MACE-MPA-0 (machine-learned potential) run on TiPtAg (I4mm) finished: wavenumber of the lowest-lying optical phonon at the Brillouin zone centre (negative if imaginary) = 117.6 1/cm
PBEsol run on VMoGe4 (Cmmm) finished: wavenumber of the lowest-lying optical phonon at the Brillouin zone centre (negative if imaginary) = 131.4 1/cm, electron-phonon coupling strength λ = 0.202, electron mean free path at 300 K = 9.321 nm
SevenNet-0 (machine-learned potential) run on VPd2Au (P4/mmm), +0.75% axial strain in the [100] direction finished: wavenumber of the lowest-lying optical phonon at the Brillouin zone centre (negative if imaginary) = 74.39 1/cm
SevenNet-l3i5 (machine-learned potential) run on LiZn2GaS4 (I-42m) finished: wavenumber of the lowest-lying optical phonon at the Brillouin zone centre (negative if imaginary) = 95.40 1/cm
MACE-MPA-0 (machine-learned potential) run on NiRuAl2 (I-4m2) finished: wavenumber of the lowest-lying optical phonon at the Brillouin zone centre (negative if imaginary) = 134.8 1/cm
HSE06 run on Sc2NbZn (P4/mmm), on the lattice of Sc2ZrZn finished: wavenumber of the lowest-lying optical phonon at the Brillouin zone centre (negative if imaginary) = 117.7 1/cm
PBEsol run on V2Ir3Si (P4/mmm) finished: wavenumber of the lowest-lying optical phonon at the Brillouin zone centre (negative if imaginary) = 68.38 1/cm
rVV10 run on GeAs4STe6 (P-3m1) finished: wavenumber of the lowest-lying optical phonon at the Brillouin zone centre (negative if imaginary) = -57.31 1/cm
optB88-vdW run on tetragonal perovskite KNbO3, -4.5% axial strain in the [001] direction finished: wavenumber of the lowest-lying optical phonon at the Brillouin zone centre (negative if imaginary) = -236.8 1/cm
r2SCAN run on Ti2Mo2C3 (C2/m) finished: wavenumber of the lowest-lying optical phonon at the Brillouin zone centre (negative if imaginary) = 185.4 1/cm
HSE06+D3(BJ) run on ZrSnPtS6 (P3m1), shear strain of +1.5% between the [11-20] and [1-100] directions finished: wavenumber of the lowest-lying optical phonon at the Brillouin zone centre (negative if imaginary) = 30.87 1/cm
r2SCAN+D3(BJ) run on SrBi2O4 (R-3m), +4.5% axial strain in the [11-20] direction (remark: doubtful: this method may have relaxed the cell to another structure than the given one) finished: wavenumber of the lowest-lying optical phonon at the Brillouin zone centre (negative if imaginary) = 46.85 1/cm
rVV10 run on ZrGaAl2 (I4/mmm), under 5 GPa finished: wavenumber of the lowest-lying optical phonon at the Brillouin zone centre (negative if imaginary) = 80.76 1/cm
r2SCAN run on CsScO2 (R-3m) finished: wavenumber of the lowest-lying optical phonon at the Brillouin zone centre (negative if imaginary) = 70.34 1/cm, average κ_L at 300 K = 6.176 W/m-K, phonon thermal conductivity κ_ph in the plane normal to c at 300 K = 6.976 W/m-K, lattice contribution to the c-axis thermal conductivity at 300 K = 4.578 W/m-K, mean phonon thermal conductivity κ_ph at 300 K, excluding phonon-isotope scattering = 6.177 W/m-K
MACE-MPA-0 (machine-learned potential) run on MgLaPd2Ga (I-4m2) finished: wavenumber of the lowest-lying optical phonon at the Brillouin zone centre (negative if imaginary) = 59.59 1/cm
HSEsol run on RaMgPH (P3m1) finished: wavenumber of the lowest-lying optical phonon at the Brillouin zone centre (negative if imaginary) = 126.4 1/cm
r2SCAN run on CaZnRuSi2 (I-4m2) finished: wavenumber of the lowest-lying optical phonon at the Brillouin zone centre (negative if imaginary) = 146.3 1/cm
r2SCAN run on Zr2Cu3 (P4/nmm) finished: wavenumber of the lowest-lying optical phonon at the Brillouin zone centre (negative if imaginary) = 57.26 1/cm
SevenNet-l3i5 (machine-learned potential) run on Ag2CdSnSe4 (I-42m) finished: wavenumber of the lowest-lying optical phonon at the Brillouin zone centre (negative if imaginary) = 31.64 1/cm
AM05 run on cubic antiperovskite Sr3SnO, -1.6% axial strain in the [001] direction finished: wavenumber of the lowest-lying optical phonon at the Brillouin zone centre (negative if imaginary) = 82.27 1/cm
HISS run on VNb2W3 (P4/mmm) finished: wavenumber of the lowest-lying optical phonon at the Brillouin zone centre (negative if imaginary) = 20.73 1/cm
HSE06 run on Pt6MgAl (Fm-3m) finished: wavenumber of the lowest-lying optical phonon at the Brillouin zone centre (negative if imaginary) = 43.58 1/cm
HSE06 run on Ca4BiTe2Br (I4/mmm), under 1.5 GPa finished: wavenumber of the lowest-lying optical phonon at the Brillouin zone centre (negative if imaginary) = 50.81 1/cm
PET-OMat-S (machine-learned potential) run on Co3Ga4 (R-3m) finished: wavenumber of the lowest-lying optical phonon at the Brillouin zone centre (negative if imaginary) = 105.8 1/cm